Simulation summary

At the DFT (LDA) level, Na3BiO4 (space group I-42m) shows a cell volume (16 atoms) of 262.0 Å³ and a volume per atom of 16.38 Å³.
According to DFT (r2SCAN), trigonal K2Fe4O7 (space group #162) has a cell volume (Z = 1) of 160.0 Å³ and a volume per atom of 12.31 Å³.
According to DFT-PBEsol, monoclinic Ir7NiSnGe3 (space group #8) has a cell volume of 346.2 Å³ and a number of formula units Z of 2.
At the SevenNet-l3i5 (machine-learned potential) level, orthorhombic NbMo3 (space group #65) shows a cell volume of 131.2 Å³ and a number of formula units Z of 2.
According to PET-OMAD-S+D3(BJ) (machine-learned potential), KScSeTe (space group R3m) has a cell volume (hexagonal axes, Z = 3) of 319.7 Å³.
At the DFT-PBEsol level, monoclinic GaAlBSb3 (space group #8) shows a cell volume (24 atoms) of 595.3 Å³.
At the DFT-PBEsol level, orthorhombic VCu2 (space group #63) shows a cell volume of 143.0 Å³ and a number of atoms in the cell of 12.
At the r2SCAN+SOC level, cubic SrPt4Ag (space group #216) shows a cell volume of 443.0 Å³, a number of atoms in the cell of 24 and a volume per atom of 18.46 Å³.
According to r2SCAN+D3(BJ), cubic silver sesquioxide (space group #224) has a cell volume of 125.3 Å³ and a number of atoms in the cell of 10.
According to hybrid DFT (HSE06), K4CuP2S8 (space group P-1) has a cell volume of 409.5 Å³ and a number of atoms in the cell of 15.
According to DFT (r2SCAN), monoclinic yttrium pentaphosphide (space group #11) has a cell volume (12 atoms) of 245.5 Å³.
At the SevenNet-l3i5 (machine-learned potential) level, monoclinic cesium trichlorochromate(II) (space group #12) (remark: not the ground state) shows a cell volume of 603.7 Å³, a number of formula units Z of 4 and a volume per atom of 30.18 Å³.
At the DFT-PBE level, rhombohedral Ga2NP (space group #160) shows a cell volume (hexagonal axes, 12 atoms) of 194.0 Å³.
At the DFT (r2SCAN) level, orthorhombic SrSn2Se3 (space group #71) shows a cell volume (12 atoms) of 344.8 Å³.
According to hybrid DFT (HSE06), orthorhombic Ba2CuAgGe6 (space group #38) has a cell volume of 443.0 Å³ and a number of formula units Z of 2.
At the DFT (r2SCAN) level, tetragonal FeIr (space group #141) shows a cell volume of 105.8 Å³ and a number of formula units Z of 4.
According to DFT (r2SCAN), Li3NbO4 (space group I-43m) has a cell volume of 592.0 Å³ and a number of formula units Z of 8.
At the SCAN+rVV10 level, Ta6Bi2P (space group P-62m) shows a cell volume (9 atoms) of 164.9 Å³.
According to hybrid DFT (HSE06), CsCl-type strontium monosulfide has a cell volume of 48.42 Å³, a number of formula units Z of 1 and a volume per atom of 24.21 Å³.
At the DFT-PBEsol level, tetragonal Mg2Pt2ZnIn (space group #115) shows a cell volume (6 atoms) of 117.5 Å³.
According to r2SCAN+D3(BJ), 4H-niobium(IV) selenide (space group #187) has a cell volume of 261.4 Å³ and a number of formula units Z of 4.
According to HSE12s, monoclinic CrTa4NbB6 (space group #10) has a cell volume (12 atoms) of 137.0 Å³ and a volume per atom of 11.42 Å³.
According to SevenNet-l3i5+D3(BJ) (machine-learned potential), tetragonal Ti2SiGeO8 (space group #119) has a cell volume of 245.6 Å³, a number of formula units Z of 2 and a volume per atom of 10.23 Å³.
At the DFT-PBEsol level, monoclinic K3AsP2 (space group #15) shows a cell volume (24 atoms) of 771.3 Å³.
At the DFT (r2SCAN) level, monoclinic Pt11In5 (space group #10) shows a cell volume (16 atoms) of 264.5 Å³.
At the r2SCAN+rVV10 level, Rb3Sm2ErTe6 (space group C2/m) shows a cell volume of 895.4 Å³, a number of atoms in the cell of 24 and a volume per atom of 37.31 Å³.
At the DFT (r2SCAN) level, SrLaO2(O2) (space group Cm) shows a cell volume (Z = 2) of 199.6 Å³.
At the DFT-PBEsol level, zinc-blende indium monophosphide shows a cell volume (8 atoms) of 203.2 Å³.
According to DFT-PBE, tetragonal BaPbTiSnO6 (space group #131) has a cell volume of 270.0 Å³ and a number of formula units Z of 2.
At the DFT-PBEsol level, Ga2AsSb (space group P3m1) shows a cell volume of 102.5 Å³, a number of formula units Z of 1 and a volume per atom of 25.62 Å³.
According to DFT (r2SCAN), tetragonal YPdSn2 (space group #129) has a cell volume of 185.0 Å³ and a number of formula units Z of 2.
At the DFT (r2SCAN) level, tetragonal Mn2FeB2 (space group #127) shows a cell volume (10 atoms) of 89.30 Å³.